Simulation summary

Within r2SCAN, Pt3Rh2Fe3 (space group Immm) is found to have a shortest Fe–Rh bond length of 2.58 Å and a shortest Fe–Pt bond length of 2.65 Å.
Within r2SCAN+U+rVV10 and HSE06, NiC4O4·4H2O (space group C2/c) is found to have a clamped-ion dielectric permittivity ε(∞) of 2.64, an ε_ion of 2.67, a refractive index of 1.62, a birefringence of 0.269, a R (below E_g) of 0.057 and an α_el of 15.8 Å³ per formula unit.
Within r2SCAN, Al3MgLa2 (space group P63/mmc) is found to have an ε_1 at 633 nm of -1.2 and an imaginary part of the dielectric function at 633 nm of 29.
ZrV2Se4 (space group Cm) (at 600 K) was studied in r2SCAN, where its a-axis lattice thermal conductivity equals 2.4 W/(m·K), its lattice thermal conductivity along the b axis equals 3.2 W/(m·K) and its lattice thermal conductivity along [001] equals 2.2 W/(m·K).
CdPt3O6 (space group Cmmm) was studied in PBEsol, where its calculated E_g equals 0.30 eV.
Within r2SCAN, Sc2FeMnO6 (space group P31m) is found to have a maximum atomic magnetic moment μ_max of 3.69 μ_B, a saturation magnetisation μ_0M_s of 0.00 T and an energy change from FM to the most stable non-FM ordering of -147 meV per magnetic atom.
NpKRb2S4 (space group P2/m) was studied in r2SCAN+rVV10, where its max. atomic-sphere spin moment m_s equals 2.38 μ_B.
Within r2SCAN, La5Ni2Sb (space group I4/mcm) is found to have an average La Bader charge of 1.00 e, an average Ni Bader charge of -1.59 e and an average Sb Bader charge of -1.82 e.
Pnma ZrPtGe(001) on P63/mmc Ti2AlC(0001) was studied in r2SCAN+rVV10, where its work of separation (WoS) equals 4.40 J/m², its shortest film–substrate distance equals 2.47 Å and its contact potential across the interface equals -0.34 eV.
Within r2SCAN, Ru2PuSiC (space group Cmcm) is found to have an electric field gradient (EFG) V_zz at carbon nuclei of -2.66 ×10²¹ V/m² and an asymmetry parameter of the electric field gradient at C of 0.23.
Within r2SCAN, CaNbB2O6 (space group R-3) is found to have a saturation magnetisation μ_0M_s of 0.11 T.
HgK6Se4 (space group P63mc) was studied in HSE06, where its calculated E_g equals 2.25 eV.
Within HSE03, SnPtMg2Sr (space group Fmm2) is found to have a cell volume per atom of 25.0 Å³ per atom.
Within r2SCAN with HSE06 band edges, K on Ba's site in BaMgAsF (space group P4/nmm) is found to have a transition level ε(0/−1) measured from the VBM of 0.09 eV and a transition level ε(0/−1) measured down from the CBM of 2.11 eV.
cubic perovskite potassium metatantalate was studied in HSE06, where its calculated E_g equals 3.58 eV. Experimentally, it has a band gap of 3.4 eV.
Within r2SCAN+rVV10, a cubic LaPt2(111)/rhombohedral KLaTe2(0001) stack is found to have a shortest film–substrate distance of 2.65 Å and an interface dipole of 2.79 eV.
BiSeO3Cl (space group Pnma) (T/K = 300) was studied in r2SCAN, where its median MFP of heat-carrying phonons equals 5.8 nm, its median phonon group velocity (heat-carrying modes) equals 1.7 km/s and its median phonon scattering time for heat-carrying modes equals 3.6 ps.
CuAsO4 (space group C2/c) was studied in r2SCAN+U, where its mass density equals 4.16 g/cc and its energy above the lowest-energy combination of other phases equals 114 meV atom⁻¹.
RbZnAs (space group P63/mmc) (on the lattice of KZnAs) was studied in r2SCAN+D3(BJ), where its calculated smallest valence-to-conduction band gap at the same k-point equals 1.126 eV.
A Li self-interstitial in lithium hexafluorotantalate (LiTaF6) (space group R-3) was studied in r2SCAN with HSE06 band edges (remark: further charges may be stable), where its no-phonon line energy for hole trapping by the defect in charge state 0 equals 7.55 eV, its lattice reorganization energy λ (h⁺ capture, initial q = 0) equals 0.69 eV, its average phonon energy for hole capture in charge state 0 equals 74 meV, its lower bound on the Huang–Rhys factor S for hole capture in charge state 0 equals 9.2, its classical hole capture barrier from the configuration coordinate diagram (initial charge 0) equals 17.08 eV and its photoluminescence peak energy for radiative recombination of a valence-band hole with the defect in charge state 0 equals 6.86 eV.
Sr3Pt4Zn7 (space group C2/m) was studied in r2SCAN, where its ε_1 at 633 nm equals -12 and its imaginary part of the dielectric function at 633 nm equals 16.
Nd5Sb3 (space group P63/mcm) was studied in r2SCAN+rVV10, where its mean imaginary part of the interband dielectric function from 800 to 2500 nm equals 15.
amorphous In15.2Sn14.8Ga7O63 was studied in r2SCAN+rVV10 (remark: a learned potential made the glass), where its ρ equals 6.49 g/cc.
GaAuAgCu (space group F-43m) was studied in r2SCAN, where its electronic density of states N(E_F) with SO coupling equals 0.26 per eV per atom.